Computed values

Within DFT-r2SCAN, orthorhombic Ta3B2 (space group Cmmm, no. 65) is found to have a cell volume V (Z = 2) of 126.8 Å³ and a volume per atom of 12.68 Å³. Within DFT-PBE, trigonal SrZn2As2 (space group P-3m1, no. 164) is found to have a cell volume V (Z = 1) of 115.2 Å³. Ta2WAl (space group P4/mmm) was studied in DFT-r2SCAN, where its cell volume V (4 atoms) equals 67.11 Å³ and its volume per atom equals 16.78 Å³. hexagonal Zr2Ag2AlGa (space group P-6m2, no. 187) was studied in DFT-r2SCAN, where its cell volume equals 110.5 Å³ and its number of formula units Z equals 1. Within DFT-r2SCAN, LiLa2VO6 (space group P21/c) is found to have a cell volume V of 233.8 Å³, a number of formula units Z of 2 and a volume per atom of 11.69 Å³. orthorhombic LuCo3P2 (space group Pmmn, no. 59) was studied in DFT-r2SCAN, where its unit cell volume (36 atoms) equals 451.4 Å³ and its volume per atom equals 12.54 Å³. trigonal Sr5TaSb3O15 (space group P3m1, no. 156) was studied in DFT-r2SCAN, where its volume of the conventional unit cell equals 320.5 Å³ and its number of atoms in the cell equals 24. Within DFT-r2SCAN, tetragonal Rb5Lu3F14 (space group P4/mnc, no. 128) is found to have a volume of the unit cell of 852.3 Å³ and a number of formula units Z of 2. La2FeO4 (space group I4/mmm) was studied in DFT-r2SCAN (remark: doubtful), where its unit cell volume (14 atoms) equals 190.9 Å³ and its volume per atom equals 13.64 Å³. Within DFT-PBE, orthorhombic CeTa3N5 (space group Cmcm, no. 63) is found to have a volume of the conventional unit cell of 425.9 Å³ and a number of formula units Z of 4. monoclinic TaPt3 (space group P2_1/m, no. 11) was studied in PET-OMat (a learned potential that was trained on PBE), at its own relaxed structure and not DFT's, where its unit cell volume equals 254.1 Å³ and its number of atoms in the cell equals 16. tetragonal In4Al3P7 (space group I-4m2, no. 119) was studied in DFT-r2SCAN, where its unit cell volume equals 653.8 Å³ and its number of atoms in the cell equals 28. monoclinic Zr4AsSe3S2 (space group C2/m, no. 12) was studied in SevenNet-0 (machine-learned potential), where its volume of the unit cell equals 468.4 Å³ and its number of formula units Z equals 2. tetragonal VMnCo4Ge2 (space group P4/mmm, no. 123) was studied in DFT-r2SCAN, where its unit cell volume (8 atoms) equals 93.52 Å³ and its volume per atom equals 11.69 Å³. Within DFT-r2SCAN, monoclinic Ti5Nb2 (space group C2/c, no. 15) is found to have a unit cell volume (Z = 4) of 492.0 Å³. tetragonal CaYNi2 (space group P4/mmm, no. 123) was studied in r²SCAN+rVV10, where its conventional cell volume (4 atoms) equals 77.07 Å³ and its volume per atom equals 19.27 Å³. Within DFT-PBE, cubic CrTe (space group Fm-3m, no. 225) is found to have a unit cell volume of 187.3 Å³ and a number of atoms in the cell of 8. Within PBE+D3(BJ), 1T-HfS2 (space group P-3m1) is found to have a volume of the unit cell of 64.54 Å³, a number of formula units Z of 1 and a volume per atom of 21.51 Å³. tetragonal RuNi2Zn3 (space group P4/mmm, no. 123) was studied in DFT-HSE06, where its cell volume V (6 atoms) equals 74.10 Å³. Within DFT-HSE06, cubic Rb2ZrI6 (space group Fm-3m, no. 225) is found to have a unit cell volume (Z = 4) of 1631 Å³. tetragonal Rh5Pt2 (space group I4/mmm, no. 139) was studied in DFT-PBEsol, where its conventional cell volume equals 195.2 Å³ and its number of atoms in the cell equals 14. monoclinic Pt5B2 (space group C2/c, no. 15) was studied in DFT-r2SCAN, where its volume of the conventional unit cell (28 atoms) equals 375.8 Å³. Within r²SCAN+D3(BJ), CuAgHgGeS3Te (space group P1) is found to have a cell volume (8 atoms) of 183.6 Å³. orthorhombic FeCr4F12 (space group Immm, no. 71) was studied in r²SCAN+U, where its unit cell volume (Z = 2) equals 447.4 Å³ and its volume per atom equals 13.16 Å³.